Calculated properties

## rhombohedral ZrMg<sub>2</sub>SiO<sub>6</sub> (No. 146)
PBE results
volume of the unit cell (hexagonal axes, 30 atoms): 307.7 Å³

## orthorhombic Ni<sub>2</sub>V (No. 63)
r²SCAN results
volume of the unit cell: 134.5 Å³
number of atoms in the cell: 12

## Cd2Mn3O8 (C2/m)
PBEsol results
volume of the unit cell (26 atoms): 288.1 Å³

## Cu2HgZrS2Te2 (C2)
PBEsol results
volume of the unit cell: 393.3 Å³
number of formula units Z: 2

## ZrNCl (P4/nmm)
r²SCAN results
volume of the unit cell (Z = 2): 106.0 Å³
volume per atom: 17.67 Å³

## tetragonal GaHgS<sub>2</sub> (No. 140)
PBEsol results
remark: doubtful: two programs disagree under PBEsol
volume of the unit cell (Z = 4): 346.8 Å³

## hexagonal CoIrRu<sub>2</sub> (No. 187)
PBEsol results
volume of the unit cell (Z = 2): 102.7 Å³
volume per atom: 12.84 Å³

## rhombohedral AlGaO<sub>3</sub> (No. 160)
PBE+D3(BJ) results
volume of the unit cell (hexagonal axes): 155.9 Å³
number of formula units Z: 3

## La3Zr5Ta2 (Pmmn)
r²SCAN results
volume of the unit cell: 2048 Å³
number of atoms in the cell: 80
volume per atom: 25.60 Å³

## CdHg2ZnTe2S2 (Amm2)
HISS results
volume of the unit cell: 451.1 Å³
number of formula units Z: 2

## tetragonal AlIn<sub>3</sub>Au<sub>12</sub> (No. 123)
r²SCAN results
volume of the unit cell: 288.0 Å³
number of formula units Z: 1
volume per atom: 18.00 Å³

## tetragonal Sr<sub>6</sub>BP<sub>5</sub>O<sub>20</sub> (No. 120)
r²SCAN results
volume of the unit cell (128 atoms): 1821 Å³

## monoclinic ordered AlP<sub>0.75</sub>Sb<sub>0.25</sub> (No. 8)
r²SCAN results
volume of the unit cell (16 atoms): 359.6 Å³

## monoclinic ordered IrSi<sub>0.25</sub>Ge<sub>0.75</sub> (No. 8)
PBEsol results
volume of the unit cell: 251.5 Å³
number of atoms in the cell: 16
volume per atom: 15.72 Å³

## B33 NiZr
revTPSS results
volume of the unit cell (8 atoms): 130.1 Å³
volume per atom: 16.26 Å³

## tetragonal NiRb<sub>2</sub>I<sub>4</sub> (No. 123)
r2SCAN+rVV10 results
volume of the unit cell: 303.9 Å³
number of atoms in the cell: 7

## LiSbS2 (Pnma)
r²SCAN results
volume of the unit cell (Z = 4): 358.9 Å³

## tetragonal ZnAt<sub>2</sub> (No. 122)
PET-MAD-S 1.6 (machine-learned potential) results
volume of the unit cell: 474.9 Å³
number of atoms in the cell: 12
volume per atom: 39.58 Å³

## triclinic Bi<sub>5</sub>PbAg<sub>2</sub>Rb<sub>8</sub> (No. 1)
r2SCAN+rVV10 results
volume of the unit cell: 653.1 Å³
number of atoms in the cell: 16

## rhombohedral SnPbAs<sub>2</sub> (No. 160)
PET-OMAD-S+D3(BJ) (machine-learned potential) results
volume of the unit cell (hexagonal axes): 377.7 Å³
number of formula units Z: 3

## monoclinic Hg<sub>5</sub>SeTe<sub>4</sub> (No. 8)
PBEsol results
volume of the unit cell: 670.4 Å³
number of formula units Z: 2

## trigonal UNa<sub>2</sub>F<sub>6</sub> (No. 147)
r2SCAN+U results
volume of the unit cell: 231.8 Å³
number of atoms in the cell: 18

## orthorhombic HgAg<sub>2</sub>SI<sub>2</sub> (No. 36)
r²SCAN results
volume of the unit cell: 761.6 Å³
number of atoms in the cell: 24

## La2PdCuGe2 (P-6m2)
HSE06 results
volume of the unit cell: 136.5 Å³
number of formula units Z: 1

## monoclinic Zn<sub>6</sub>S<sub>5</sub>Te (No. 8)
PET-OMat-S (machine-learned potential) results
volume of the unit cell (Z = 2): 519.7 Å³
volume per atom: 21.65 Å³

## cubic Ni<sub>3</sub>W (No. 223)
r2SCAN+rVV10 results
volume of the unit cell (Z = 2): 93.33 Å³

## NaAuClI (Pmm2)
LDA+U results
volume of the unit cell: 99.71 Å³
number of formula units Z: 1
volume per atom: 24.93 Å³

## orthorhombic Y<sub>3</sub>Si (No. 62)
r²SCAN results
volume of the unit cell: 448.7 Å³
number of atoms in the cell: 16

## tetragonal SnSc<sub>5</sub>Te<sub>4</sub> (No. 87)
PBEsol results
volume of the unit cell: 491.1 Å³
number of atoms in the cell: 20

## Co5Al2Cu (P3m1)
PBEsol results
volume of the unit cell (Z = 1): 91.04 Å³

## monoclinic PbRb<sub>2</sub>Cl<sub>4</sub> (No. 12)
PET-OMat-S (machine-learned potential) results
remark: doubtful: it relaxed to a cell whose proportions differ from the given one's by over 8%
volume of the unit cell: 494.3 Å³
number of formula units Z: 2
volume per atom: 35.30 Å³

## hexagonal Ir<sub>2</sub>YK<sub>3</sub>O<sub>9</sub> (No. 187)
r²SCAN results
volume of the unit cell: 220.1 Å³
number of formula units Z: 1